Task: estimate the LDA result for MgZrIrGa in No. 216.
Answer: lowest zone-center optical phonon frequency (negative if imaginary) 140.9 cm^-1, αV/3 (300 K) 10.05 ppm/K, Grüneisen coefficient at a temperature of 300 K 2.004, constant-pressure heat capacity at room temperature 93.96 J/(mol K), entropy at 298.15 K 126.20 J/(mol K) and birefringence (ne − no) 0.000

Task: estimate the r²SCAN+rVV10 result for Ag4CuCl7 in Cm.
Answer: hull distance 29 meV per atom, cohesive energy (E_coh) 2.84 eV per atom, density of states at the Fermi energy 0.58 per eV per atom, γ_bare 16.3 mJ/(mol K²) and ρ 4.99 g cm⁻³

Task: estimate the PBEsol+DMFT result for Ni3C in P6322.
Answer: electronic heat capacity coefficient 7.296 mJ/(mol K²)

Q: What does r²SCAN+rVV10 give for amorphous HfO2-Al2O3-SiO2 (molar ratio 62.1:24.2:13.7) (remark: a learned potential made the glass)?
A: The phonon contribution to the entropy at room temperature is 2.06 k_B per atom and the zero-point energy per atom is 80.1 meV per atom.

Task: estimate the r2SCAN result for CaYIrAg in P4mm.
Answer: hull distance 95 meV per atom, cohesive energy (E_coh) 4.54 eV per atom, density of states at the Fermi energy 0.55 per eV per atom, γ_bare 5.16 mJ/(mol K²), ρ 8.04 g cm⁻³ and formation energy per atom including spin-orbit coupling -0.473 eV per atom

Q: What does r²SCAN+rVV10 give for La2GeI2 in No. 164?
A: The constant-volume heat capacity at 50 K is 68.5 J/(mol K), the constant-volume heat capacity at 100 K is 104.5 J/(mol K), the constant-volume heat capacity at 200 K is 119.0 J/(mol K), the constant-volume heat capacity at 298 K is 122.0 J/(mol K), the constant-volume heat capacity at 600 K is 124.0 J/(mol K) and the constant-volume heat capacity at 1000 K is 124.5 J/(mol K).

Task: estimate the r²SCAN+rVV10 result for Cs3Ag2PbBr9 in No. 164.
Answer: hull distance 18 meV per atom, cohesive energy (E_coh) 2.89 eV per atom, density of states at the Fermi energy 0.34 per eV per atom, γ_bare 12.2 mJ/(mol K²), ρ 5.10 g cm⁻³ and formation energy per atom including spin-orbit coupling -1.198 eV per atom

Q: What does r2SCAN give for Hf2Rh5Pt in Pbam?
A: The hull distance is 0.0 meV per atom, the cohesive energy (E_coh) is 6.57 eV per atom, the density of states at the Fermi energy is 0.60 per eV per atom, the γ_bare is 11.28 mJ/(mol K²), the ρ is 14.61 g cm⁻³ and the formation energy per atom including spin-orbit coupling is -0.868 eV per atom.

Task: estimate the PBEsol+DMFT result for the (001) face of NiCr2S4 in No. 12 (5.1-Å-thick slab).
Answer: electronic heat capacity coefficient 27.832 mJ/(mol K²)

Q: What does r2SCAN give for Mg6Rh2Cu in P-3m1?
A: The hull distance is 60 meV per atom, the cohesive energy (E_coh) is 3.05 eV per atom, the density of states at the Fermi energy is 0.47 per eV per atom, the γ_bare is 10.08 mJ/(mol K²) and the ρ is 4.61 g cm⁻³.

Task: estimate the r2SCAN result for CaAc2Si2 in No. 127.
Answer: hull distance 0.0 meV per atom, cohesive energy (E_coh) 4.38 eV per atom, density of states at the Fermi energy 0.26 per eV per atom, γ_bare 3.05 mJ/(mol K²), ρ 6.04 g cm⁻³ and formation energy per atom including spin-orbit coupling -0.683 eV per atom

Q: What does r²SCAN, harmonic give for Sc4BS3 in No. 65?
A: The upper bound over lower bound of the lowest forbidden phonon frequency range (DFT-r2SCAN, 1 if there is none) is 1.15, the r2SCAN ZPE is 49.7 meV per atom and the harmonic vibrational entropy at 298 K from r2SCAN is 179.2 J/(mol K).

Task: estimate the r2SCAN result for La3In2Ge in P-3m1.
Answer: hull distance 107 meV per atom, cohesive energy (E_coh) 4.09 eV per atom, density of states at the Fermi energy 0.46 per eV per atom, γ_bare 6.48 mJ/(mol K²) and ρ 6.81 g cm⁻³

Task: estimate the r²SCAN+rVV10 result for La2GaSb in Cmcm.
Answer: hull distance 54 meV per atom, cohesive energy (E_coh) 4.62 eV per atom, density of states at the Fermi energy 0.46 per eV per atom, γ_bare 4.32 mJ/(mol K²), ρ 6.07 g cm⁻³ and formation energy per atom including spin-orbit coupling -1.053 eV per atom

Q: What does PBEsol+DMFT give for CoAg in No. 166 (+1.6% isotropic strain within the (0001) plane)?
A: The electronic heat capacity coefficient is 100.74 mJ/(mol K²).

Q: What does r²SCAN, harmonic give for La2Zr2O7 pyrochlore?
A: The upper bound over lower bound of the lowest forbidden phonon frequency range (DFT-r2SCAN, 1 if there is none) is 1.17, the r2SCAN ZPE is 57.6 meV per atom and the harmonic vibrational entropy at 298 K from r2SCAN is 246 J/(mol K).

Q: What does r2SCAN give for Y3TaB7 in No. 63?
A: The hull distance is 26 meV per atom, the cohesive energy (E_coh) is 6.45 eV per atom, the density of states at the Fermi energy is 0.30 per eV per atom, the γ_bare is 7.7 mJ/(mol K²), the ρ is 6.44 g cm⁻³ and the formation energy per atom including spin-orbit coupling is -0.661 eV per atom.

Task: estimate the r2SCAN result for PdCu6Zn2 in No. 71.
Answer: hull distance 77 meV per atom, cohesive energy (E_coh) 3.47 eV per atom, density of states at the Fermi energy 0.31 per eV per atom, γ_bare 6.57 mJ/(mol K²) and ρ 9.27 g cm⁻³

Task: estimate the r2SCAN result for hexagonal CaAl2O4.
Answer: phonon entropy Sph(50 K) 6.3 J/(mol K), phonon entropy Sph(100 K) 25.9 J/(mol K), phonon entropy Sph(200 K) 72.1 J/(mol K), phonon entropy Sph(298 K) 114.1 J/(mol K), phonon entropy Sph(600 K) 211.4 J/(mol K) and phonon entropy Sph(1000 K) 294.7 J/(mol K)
Measurements on CaAl2O4 (orthorhombic) find a standard entropy of 114 J/(mol K).

Task: estimate the r2SCAN result for Nb6Mo5Cr in No. 71.
Answer: hull distance 40 meV per atom, cohesive energy (E_coh) 5.93 eV per atom, density of states at the Fermi energy 0.61 per eV per atom, γ_bare 17.4 mJ/(mol K²) and ρ 9.10 g cm⁻³

Q: What does PBEsol+DMFT give for RhCoP in P4/nmm?
A: The electronic heat capacity coefficient is 6.471 mJ/(mol K²).

Q: What does PBEsol+DMFT give for VMo2 in No. 164?
A: The electronic heat capacity coefficient is 4.440 mJ/(mol K²).

Task: estimate the r2SCAN result for Hf3FeNi2 in Cmmm.
Answer: hull distance 92 meV per atom, cohesive energy (E_coh) 5.81 eV per atom, density of states at the Fermi energy 0.82 per eV per atom, γ_bare 11.58 mJ/(mol K²), ρ 12.39 g cm⁻³ and formation energy per atom including spin-orbit coupling -0.317 eV per atom

Task: estimate the r2SCAN result for V3NiP4 in No. 6.
Answer: hull distance 64 meV per atom, cohesive energy (E_coh) 4.78 eV per atom, density of states at the Fermi energy 0.34 per eV per atom, γ_bare 6.48 mJ/(mol K²) and ρ 5.26 g cm⁻³

Task: estimate the r2SCAN result for PuIr3B2 in No. 191.
Answer: hull distance 0.0 meV per atom, cohesive energy (E_coh) 6.84 eV per atom, density of states at the Fermi energy 0.32 per eV per atom, γ_bare 4.56 mJ/(mol K²), ρ 17.3 g cm⁻³ and formation energy per atom including spin-orbit coupling -0.649 eV per atom

Task: estimate the PBEsol+DMFT result for the (10-10) surface of Ti6CoSe2 in P-62m (17.8 Å film).
Answer: electronic heat capacity coefficient 37.548 mJ/(mol K²)

Q: What does r2SCAN give for Mg2Rh3Te in No. 164?
A: The hull distance is 81 meV per atom, the cohesive energy (E_coh) is 4.13 eV per atom, the density of states at the Fermi energy is 0.53 per eV per atom, the γ_bare is 7.44 mJ/(mol K²), the ρ is 8.63 g cm⁻³ and the formation energy per atom including spin-orbit coupling is -0.456 eV per atom.

Q: What does r2SCAN give for Ni2ZnGa in P4/mmm?
A: The hull distance is 11 meV per atom, the cohesive energy (E_coh) is 3.73 eV per atom, the density of states at the Fermi energy is 0.51 per eV per atom, the γ_bare is 4.80 mJ/(mol K²) and the ρ is 8.93 g cm⁻³.

Task: estimate the PBEsol+DMFT result for MnCo in Pmma (at 8 GPa).
Answer: electronic heat capacity coefficient 6.890 mJ/(mol K²)

Q: What does r2SCAN give for Y2CuSn4 in No. 38?
A: The hull distance is 50 meV per atom, the cohesive energy (E_coh) is 4.11 eV per atom, the density of states at the Fermi energy is 0.29 per eV per atom, the γ_bare is 4.69 mJ/(mol K²), the ρ is 6.96 g cm⁻³ and the formation energy per atom including spin-orbit coupling is -0.517 eV per atom.

Q: What does r2SCAN give for CuCdGaS3 in Cm?
A: The constant-volume heat capacity at 50 K is 43.2 J/(mol K), the constant-volume heat capacity at 100 K is 82.2 J/(mol K), the constant-volume heat capacity at 200 K is 123.0 J/(mol K), the constant-volume heat capacity at 298 K is 136.2 J/(mol K), the constant-volume heat capacity at 600 K is 145.8 J/(mol K) and the constant-volume heat capacity at 1000 K is 148.2 J/(mol K).

Task: estimate the PBEsol+DMFT result for NiIn2 in No. 225.
Answer: electronic heat capacity coefficient 3.450 mJ/(mol K²)